LiAg₃ in I4/mmm; DFT-r2SCAN; rigidity modulus 24 GPa; tensile modulus 65 GPa
LaSnSe in P4/nmm; r2SCAN+rVV10; mean imaginary dielectric constant ε₂ due to interband transitions at wavelengths of 800 to 2500 nm 6.8
AgRuVO₆ in C2/c; DFT-HSE06; computed band-gap energy 1.04 eV
LiSr3NbO6 in R-3c; DFT-r2SCAN; electric field gradient V_zz at Li -0.061 ×10²¹ V/m²; EFG asymmetry (Li) 0.00; Li quadrupolar coupling constant C_Q (absolute value) 0.059 MHz; frequency of the uppermost Li NQR line 0.030 MHz; electric field gradient V_zz at Sr -4.20 ×10²¹ V/m²; EFG asymmetry (Sr) 0.78
Mg₂In₈Bi in P4/mmm; DFT-r2SCAN (remark: metallic, and in good metals electrons carry most of the heat); K/μ 5.64; longitudinal sound velocity 2.79 km/s; transverse acoustic velocity 1.06 km/s; v_m 1.20 km/s; Debye temperature θ_D 120 K; theoretical minimum κ_L 0.31 W/(m·K)
HfZrInC in P6̄m2; DFT-r2SCAN; computed band gap with SOC 0.00 eV
ordered AgBr₀.₂I₀.₈ in I4/mmm, biaxial ε_∥ = +1%, (110) plane; DFT-r2SCAN; unit cell dimension a 4.301 angstrom; lattice constant c 30.47 angstrom; ρ_calc 6.641 g cm⁻³; mean distance to the closest neighbouring atom 2.957 angstrom; minimum first-shell coordination distance d_min of Br 2.903 angstrom; distance from Br to its farthest first-shell neighbor 3.071 angstrom
MgHf₃Ru₂ in P4/mmm; DFT-r2SCAN; unscreened intraband plasma energy 2.51 eV; lowest plasmon energy 13.03 eV; plasmonic quality factor −ε_1/ε_2 at 633 nm 0.02; percentage of solar radiation absorbed by an opaque slab 44 %; luminous transmittance of a 10 nm thick film 20 %; spectral width of the hyperbolic regime 0.00 eV
KThF₅ in C2/c; r2SCAN+SOC; spin splitting of the valence band 0.00 meV; linear-in-k valence-band spin-splitting parameter 0.00 eV Å; CB spin splitting 0.00 meV; spin-splitting parameter α of the conduction band 0.00 eV Å
Sc₃Ge in P4₂/n; DFT-r2SCAN; average Bader charge of Sc 0.86 e; average Bader charge of Ge -2.58 e
Rb3TlAt4 in R-3m, (11-20) surface; r2SCAN+rVV10; surface energy γ 0.22 J/m²
CuHgMn2O6 in C2/m; r2SCAN+U; distance to the convex hull 33 meV per atom; ρ_calc 5.45 g cm⁻³; formation energy per atom including spin-orbit coupling -1.338 eV per atom
Co₂Sn₃Se₃ in R3̄; DFT-r2SCAN; ab-plane effective electron mass 1.4 mₑ; electron mass parallel to the c-axis 0.82 mₑ
Ba₂RhZn in P2₁/m; DFT-r2SCAN; L* (CIELAB colour) 75; redness (a*) 2; b* -6; CIELAB chroma C* 6
CdIn₄P₄Se in R3m, tin dopant on an indium site (Sn_In), 3a position (0, 0, 0.8), optimal growth conditions for forming this defect; r2SCAN+rVV10 with HSE06 band edges; formation energy with the Fermi level at midgap -0.16 eV
BaY₂F₈ in C2/m; DFT-r2SCAN; shortest Y–F distance 2.24 angstrom; shortest Ba–F distance 2.72 angstrom
Na₄Br₂IClF₄ in Amm2; r2SCAN+SOC; electron band mass 2.61 mₑ
Au₁₂Zn₆Ge in R3̄; DFT-r2SCAN; average Bader volume of Au 19.0 Å3; average Bader volume of Zn 11.7 Å3; average Bader volume of Ge 15.6 Å3
Sc₃GaTe₂ in C2/m; DFT-r2SCAN; unscreened intraband plasma energy 2.03 eV; lowest principal unscreened plasma frequency 1.89 eV; lowest plasmon energy 15.98 eV; percentage of solar radiation absorbed by an opaque slab 56 %; luminous transmittance of a 10 nm thick film 38 %; spectral width of the hyperbolic regime 0.00 eV
NbAl₁₀ in Fd3̄m; DFT-r2SCAN; reflectivity at 450 nm 65 %; reflectivity at 550 nm 65 %; reflectivity at 633 nm 65 %; reflectivity at 650 nm 66 %
Ba₈PdPt₂Au in P2/m; DFT-r2SCAN; N(E_F) 0.44 per eV per atom
Co₇Ge₃ in C2/m, (110) surface plane, 14.3 Å thick; DFT-PBEsol; mean distance to the closest neighbouring atom 2.338 angstrom; separation of the film's two opposite outermost atomic planes 13.15 angstrom; minimum distance between any two atoms 2.274 angstrom
Hf2VPt in P4/mmm; DFT-r2SCAN; absolute local spin moment on V including SOC 1.81 Bohr magnetons; net spin moment μ_S from a spin-orbit calculation 1.93 μB per formula unit
ordered Cs₀.₅Rb₁.₅Se in Pmc2₁; r2SCAN+rVV10; maximum phonon frequency 152 cm^-1; highest LO phonon frequency at Γ 152 cm^-1; average phonon wavenumber 74 cm^-1; Debye temperature from the mean lattice vibrational frequency 142 K; largest gap in the vibrational density of states (VDOS) 0 cm^-1; E_ZPE 13.8 meV per atom